DFT results

1. LaYO$_3$ (lanthanum yttrium oxide) (C2): r²SCAN (remark: signs depend on the cell's orientation) second-harmonic generation coefficient d16 -0.65 pm/V, second-harmonic generation coefficient d23 0.25 pm/V, second-harmonic generation coefficient d22 0.19 pm/V, second-harmonic generation coefficient d14 0.00 pm/V
2. BiAlO3 (Pmc21): r²SCAN (remark: signs depend on the cell's orientation) second-harmonic generation coefficient d32 -8.21 pm/V, second-harmonic generation coefficient d33 -5.90 pm/V, second-harmonic generation coefficient d31 0.00 pm/V
3. Sr2Sn3O8 (P63mc): r²SCAN (remark: signs depend on the cell's orientation) second-harmonic generation coefficient d33 -1.77 pm/V, second-harmonic generation coefficient d31 0.40 pm/V
4. HfO2 (Pca21): r²SCAN (remark: signs depend on the cell's orientation) second-harmonic generation coefficient d33 6.80 pm/V, second-harmonic generation coefficient d31 -4.29 pm/V, second-harmonic generation coefficient d32 -2.54 pm/V
5. GaSbO$_4$ (gallium antimonate) (I4$_1$md): r²SCAN (remark: signs depend on the cell's orientation) second-harmonic generation coefficient d33 -0.23 pm/V, second-harmonic generation coefficient d31 -0.10 pm/V
6. Sr$_4$LaO(BO$_3$)$_3$ (Cm): r²SCAN (remark: signs depend on the cell's orientation) second-harmonic generation coefficient d12 1.70 pm/V, second-harmonic generation coefficient d32 1.12 pm/V, second-harmonic generation coefficient d13 -0.90 pm/V, second-harmonic generation coefficient d33 -0.73 pm/V, second-harmonic generation coefficient d31 -0.42 pm/V, second-harmonic generation coefficient d11 0.03 pm/V
7. Rb$_2$S$_3$ (rubidium trisulfide) (Cmc2$_1$): r²SCAN (remark: signs depend on the cell's orientation) second-harmonic generation coefficient d33 -34.9 pm/V, second-harmonic generation coefficient d31 -28.0 pm/V, second-harmonic generation coefficient d32 -3.50 pm/V
8. defect chalcopyrite mercury gallium telluride: r²SCAN (remark: signs depend on the cell's orientation) second-harmonic generation coefficient d14 139 pm/V, second-harmonic generation coefficient d31 -31.3 pm/V
9. B3 aluminum arsenide: r²SCAN (remark: signs depend on the cell's orientation) second-harmonic generation coefficient d14 26.3 pm/V
10. Zn$_2$Sc$_2$O$_5$ (R3m): r²SCAN (remark: signs depend on the cell's orientation) second-harmonic generation coefficient d22 -3.87 pm/V, second-harmonic generation coefficient d33 -0.68 pm/V, second-harmonic generation coefficient d31 0.16 pm/V
11. ZnInF$_4$ (P1): r²SCAN (remark: signs depend on the cell's orientation) second-harmonic generation coefficient d14 0.14 pm/V, second-harmonic generation coefficient d32 0.04 pm/V, second-harmonic generation coefficient d31 -0.02 pm/V, second-harmonic generation coefficient d23 -0.02 pm/V
12. InAlSb2 (I-42d): r²SCAN (remark: signs depend on the cell's orientation) second-harmonic generation coefficient d14 145 pm/V
13. BaCa2Y6O12 (P-6): r²SCAN (remark: signs depend on the cell's orientation) second-harmonic generation coefficient d11 0.21 pm/V, second-harmonic generation coefficient d22 -0.09 pm/V
14. KH$_2$PO$_3$S (Cm): r²SCAN (remark: signs depend on the cell's orientation) second-harmonic generation coefficient d11 -2.60 pm/V, second-harmonic generation coefficient d32 1.20 pm/V, second-harmonic generation coefficient d13 0.61 pm/V, second-harmonic generation coefficient d31 0.61 pm/V, second-harmonic generation coefficient d33 0.60 pm/V, second-harmonic generation coefficient d12 0.31 pm/V
15. Y$_2$Cu$_2$O$_2$TeSe (P4mm): r²SCAN (remark: signs depend on the cell's orientation) second-harmonic generation coefficient d33 -3.78 pm/V, second-harmonic generation coefficient d31 1.15 pm/V
16. MgCdGe$_2$P$_4$ (I$\bar{4}$): r²SCAN (remark: signs depend on the cell's orientation) second-harmonic generation coefficient d14 85.4 pm/V, second-harmonic generation coefficient d31 3.83 pm/V